Computed values

* Sc2Rh5SiB2 in P4/mbm: r2SCAN mean Bader charge (Sc) 1.64 e, mean Bader charge (Rh) -0.67 e, mean Bader charge (Si) 0.42 e, mean Bader charge (B) -0.18 e
* NaLiGe2F6 in C2/c: r2SCAN mean Bader charge (Na) 0.91 e, mean Bader charge (Li) 0.92 e, mean Bader charge (Ge) 1.49 e, mean Bader charge (F) -0.80 e
* tetragonal Ti2NiPt2CuZn2 in No. 115: r2SCAN mean Bader charge (Ti) 1.54 e, mean Bader charge (Ni) -0.33 e, mean Bader charge (Pt) -1.55 e, mean Bader charge (Cu) -0.25 e, mean Bader charge (Zn) 0.30 e
* Ag3Te2Se in Immm: r2SCAN mean Bader charge (Ag) 0.27 e, mean Bader charge (Te) -0.15 e, mean Bader charge (Se) -0.52 e
* monoclinic C17H16Br2N2 in No. 4: r2SCAN+rVV10 mean Bader charge (C) 0.10 e, mean Bader charge (H) 0.04 e, mean Bader charge (N) -1.11 e, mean Bader charge (Br) -0.09 e
* monoclinic Co3Ir5 in No. 15: r2SCAN mean Bader charge (Co) 0.47 e, mean Bader charge (Ir) -0.28 e
* NaB(OH)4 in P21/c: r2SCAN+rVV10 mean Bader charge (Na) 0.89 e, mean Bader charge (H) 0.61 e, mean Bader charge (B) 2.43 e, mean Bader charge (O) -1.44 e
* CaSn4Se5 in Immm: r2SCAN+rVV10 mean Bader charge (Ca) 1.49 e, mean Bader charge (Sn) 0.93 e, mean Bader charge (Se) -1.04 e
* orthorhombic Mg14NiGa in No. 38: r2SCAN mean Bader charge (Ni) -3.73 e, mean Bader charge (Ga) -2.79 e
* monoclinic PtAuSn6 in No. 12: r2SCAN mean Bader charge (Pt) -1.23 e, mean Bader charge (Au) -0.99 e, mean Bader charge (Sn) 0.37 e
* tetragonal SrFeRhSi2 in No. 119: r2SCAN mean Bader charge (Sr) 1.37 e, mean Bader charge (Fe) 0.02 e, mean Bader charge (Rh) -1.19 e, mean Bader charge (Si) -0.10 e
* rhombohedral Cs4Rb3KH8 in No. 166: r2SCAN+rVV10 mean Bader charge (Cs) 0.75 e, mean Bader charge (Rb) 0.78 e, mean Bader charge (K) 0.80 e, mean Bader charge (H) -0.77 e
* rhombohedral NiOsF6 in No. 148: r2SCAN+U mean Bader charge (Ni) 1.54 e, mean Bader charge (Os) 2.39 e, mean Bader charge (F) -0.66 e
* trigonal PdAlIrO6 in No. 163: r2SCAN mean Bader charge (Pd) 1.52 e, mean Bader charge (Al) 2.59 e, mean Bader charge (Ir) 2.12 e, mean Bader charge (O) -1.04 e
* Ba6Pt2Se in R3: r2SCAN mean Bader charge (Ba) 0.91 e, mean Bader charge (Pt) -1.97 e, mean Bader charge (Se) -1.52 e
* trigonal Co3Be2Si in No. 164: r2SCAN mean Bader charge (Co) -1.21 e, mean Bader charge (Be) 1.58 e, mean Bader charge (Si) 0.47 e
* tetragonal Y2Ru5Al9 in No. 139: r2SCAN mean Bader charge (Y) 1.53 e, mean Bader charge (Ru) -3.15 e, mean Bader charge (Al) 1.41 e
* triclinic RbAsIF3 in No. 2: r2SCAN mean Bader charge (Rb) 0.91 e, mean Bader charge (As) 1.90 e, mean Bader charge (I) -0.63 e, mean Bader charge (F) -0.73 e
* orthorhombic LaPdAu2 in No. 59: r2SCAN mean Bader charge (La) 1.61 e, mean Bader charge (Pd) -0.44 e, mean Bader charge (Au) -0.58 e
* rhombohedral BaSr2Np3N8 in No. 160: r2SCAN mean Bader charge (Ba) 1.45 e, mean Bader charge (Sr) 1.52 e, mean Bader charge (Np) 2.32 e, mean Bader charge (N) -1.43 e
* BaCrCoP2 in I-4m2: r2SCAN mean Bader charge (Ba) 1.33 e, mean Bader charge (Cr) 0.91 e, mean Bader charge (Co) 0.18 e, mean Bader charge (P) -1.21 e
* monoclinic KCdUTe3 in No. 11: r2SCAN+rVV10 mean Bader charge (K) 0.82 e, mean Bader charge (Cd) 0.49 e, mean Bader charge (U) 1.70 e, mean Bader charge (Te) -1.00 e
* Mg3IrPd2In3 in P-62m: r2SCAN mean Bader charge (Mg) 1.58 e, mean Bader charge (Ir) -1.69 e, mean Bader charge (Pd) -1.56 e, mean Bader charge (In) 0.03 e
* tetragonal Hf2MnRu in No. 123: r2SCAN mean Bader charge (Hf) 1.27 e, mean Bader charge (Mn) -0.72 e, mean Bader charge (Ru) -1.81 e